calcium zirconium oxide (CaZrO3) (R-3) was studied in DFT-r2SCAN, where its hole self-trapping energy equals 0.652 eV and its depth of the self-trapped hole's level equals 2.02 eV.